MgHgSn2P4 (No. 82), for T = 600 K; r2SCAN+rVV10; cubic anharmonic force as a percentage of the harmonic force at classical thermal displacements: 25; 4ph percentage of the scattering rate of heat-carrying modes: 36; percentage contribution of tunneling to thermal conductivity: 6
SrCaU2O8 (R-3m); r2SCAN meta-GGA; single-crystal elastic constant C11: 226 GPa; single-crystal elastic constant C12: 144 GPa; single-crystal elastic constant C13: 98.1 GPa; single-crystal elastic constant C33: 227 GPa; single-crystal elastic constant C44: 90.2 GPa; single-crystal elastic constant C14: -15.6 GPa
Be2B2PN5 (321) surface (No. 5); r2SCAN meta-GGA (remark: may be polar); surface energy γ: 2.57 J/m^2
Mg(HSeO3)2 (P21/c); r2SCAN meta-GGA; electron-phonon contribution to the band gap temperature coefficient at 300 K (fixed lattice): -1.25 meV/K; constant-volume zero-point band-gap renormalisation: -769 meV; phonon-induced band gap shift at 300 K (fixed lattice, including zero-point motion): -988 meV
Na2PbSnCl6 (No. 146); TASK; reciprocal of the direction-averaged inverse hole effective mass: 1.329 m0
infinite-layer SrFeO2 (No. 123); r2SCAN+U; net magnetization: 0.00 μB per atom
Co10GeB3 (No. 225); r2SCAN meta-GGA; μ_Ge: -0.03 μ_B; μ_B: -0.09 μ_B
Ba2ZrTiO6 (No. 225), +1.5% strain applied along the [111] axis; r2SCAN meta-GGA; min. optical phonon freq. at Γ (imag. as negative): 90.00 cm⁻¹; mean high-frequency relative permittivity: 5.134; direction-averaged n(0): 2.266; birefringence Δn (n_e − n_o): 0.012